Computed values

Calculations on Au3FeO6 [C2/m, #12] with r²SCAN+U yield a root-mean-square displacement of Fe along one axis at 298 K of 0.073 Å, a root-mean-square displacement of Au along one axis at 298 K of 0.067 Å and a root-mean-square displacement of O along one axis at 298 K of 0.092 Å.
With r²SCAN+rVV10, we obtain for CuAu-I AlInAs2 a root-mean-square displacement of In along one axis at 298 K of 0.103 Å, a root-mean-square displacement of Al along one axis at 298 K of 0.098 Å and a root-mean-square displacement of As along one axis at 298 K of 0.094 Å.
Calculations on VBaCsS4 [Pnma, #62] with r²SCAN+rVV10 yield a root-mean-square displacement of Cs along one axis at 298 K of 0.158 Å, a root-mean-square displacement of Ba along one axis at 298 K of 0.127 Å, a root-mean-square displacement of V along one axis at 298 K of 0.112 Å and a root-mean-square displacement of S along one axis at 298 K of 0.140 Å.
With r²SCAN, we obtain for ZnNaHP2O7 [P-1, #2] a root-mean-square displacement of Na along one axis at 298 K of 0.148 Å, a root-mean-square displacement of Zn along one axis at 298 K of 0.091 Å, a root-mean-square displacement of H along one axis at 298 K of 0.143 Å, a root-mean-square displacement of P along one axis at 298 K of 0.076 Å and a root-mean-square displacement of O along one axis at 298 K of 0.100 Å.
With r²SCAN, we obtain for BeS [P42/mnm, #136] a root-mean-square displacement of Be along one axis at 298 K of 0.089 Å and a root-mean-square displacement of S along one axis at 298 K of 0.076 Å.
Calculations on Fe4YGe2 [P42/mnm, #136] with r²SCAN yield a root-mean-square displacement of Y along one axis at 298 K of 0.081 Å, a root-mean-square displacement of Fe along one axis at 298 K of 0.090 Å and a root-mean-square displacement of Ge along one axis at 298 K of 0.085 Å.
With r²SCAN, we obtain for ErLiP4O12 [C2/c, #15] a root-mean-square displacement of Li along one axis at 298 K of 0.114 Å, a root-mean-square displacement of Er along one axis at 298 K of 0.074 Å, a root-mean-square displacement of P along one axis at 298 K of 0.074 Å and a root-mean-square displacement of O along one axis at 298 K of 0.098 Å.
With r²SCAN, we obtain for tetragonal Ta [P-421m, #113] a root-mean-square displacement of Ta along one axis at 298 K of 0.066 Å.
With r²SCAN+rVV10, we obtain for SrI2-type EuI2 a root-mean-square displacement of Eu along one axis at 298 K of 0.136 Å and a root-mean-square displacement of I along one axis at 298 K of 0.146 Å.
With r²SCAN, we obtain for Sr3Ga3Ge2NbO14 [P321] a root-mean-square displacement of Sr along one axis at 298 K of 0.088 Å, a root-mean-square displacement of Ga along one axis at 298 K of 0.076 Å, a root-mean-square displacement of Ge along one axis at 298 K of 0.074 Å, a root-mean-square displacement of Nb along one axis at 298 K of 0.072 Å and a root-mean-square displacement of O along one axis at 298 K of 0.098 Å.
With r²SCAN, we obtain for In2MgCa [Fm-3m, #225] a root-mean-square displacement of Ca along one axis at 298 K of 0.140 Å, a root-mean-square displacement of Mg along one axis at 298 K of 0.136 Å and a root-mean-square displacement of In along one axis at 298 K of 0.140 Å.
Calculations on Sm3TaO7 [C2221] with r²SCAN yield a root-mean-square displacement of Sm along one axis at 298 K of 0.070 Å, a root-mean-square displacement of Ta along one axis at 298 K of 0.059 Å and a root-mean-square displacement of O along one axis at 298 K of 0.088 Å.
With r²SCAN, we obtain for ScIr3Si7 [R-3c] a root-mean-square displacement of Sc along one axis at 298 K of 0.087 Å, a root-mean-square displacement of Ir along one axis at 298 K of 0.049 Å and a root-mean-square displacement of Si along one axis at 298 K of 0.067 Å.
Calculations on Ir2S3 [Pbcn] with r²SCAN yield a root-mean-square displacement of Ir along one axis at 298 K of 0.050 Å and a root-mean-square displacement of S along one axis at 298 K of 0.057 Å.
Calculations on delta-Gd2Si2O7 [Pnma, #62] with r²SCAN yield a root-mean-square displacement of Gd along one axis at 298 K of 0.070 Å, a root-mean-square displacement of Si along one axis at 298 K of 0.065 Å and a root-mean-square displacement of O along one axis at 298 K of 0.087 Å.
Calculations on In5Y3O12 [Ia-3d, #230] with r²SCAN yield a root-mean-square displacement of Y along one axis at 298 K of 0.075 Å, a root-mean-square displacement of In along one axis at 298 K of 0.074 Å and a root-mean-square displacement of O along one axis at 298 K of 0.089 Å.